Compound; Symmetry; Case; Theory; Remark; Result
HoPt; Pnma; -; r2SCAN with the coupling to phonons; -; electronic specific heat coefficient γ calculated with r2SCAN 3.12 mJ/(mol K²)
Y2ScCu4Ge2Si2; Immm; -; DFT (r2SCAN); -; "unscreened plasma frequency 3.17 eV; root mean square (RMS) electron velocity on the Fermi surface 6.07 ×10⁵ m/s; ρλ 31.5 ×10⁻¹⁶ Ω m²; lowest plasma frequency ωp 2.32 eV; maximum plasma frequency 4.02 eV; best-axis ρλ 21.8 ×10⁻¹⁶ Ω m²"
CaHfO3; P4mm; -; DFT (r2SCAN); -; "hole effective mass mh* in the (001) plane 2.4 m_0; hole effective mass along the c axis 1.1 m_0"
monoclinic Ga2O3; -; pair made of a F atom occupying an O lattice site and a native O interstitial; hybrid DFT (HSE06); "the host may rearrange around F_O–O_i(+2); the host may rearrange around F_O–O_i(+1)"; "(2+/1+) CTL above the VBM 1.08 eV; (2+/1+) CTL below the CBM 3.10 eV"
NbSb2; I4/mcm; -; DFT (r2SCAN); -; "λ_dip (reflectance) 480 nm; reflectance at the dip minimum 48 %"
Sr2Cu3NiAs4; P-4m2; -; DFT (r2SCAN); -; D(E) averaged from about 0.4 eV below to about 0.4 eV above EF 0.416 states/eV per atom
RbAuSe; Cmcm; -; DD-r2SCANH with spin-orbit coupling; -; offset of the lowest direct gap above the band gap computed with DD-r²SCANH 0.33 eV
BaAgBSe3; C2/m; at 6 gigapascals; MACE-MPA-0 (machine-learned potential); -; lowest zone-center optical phonon frequency (negative if imaginary) 28.08 1/cm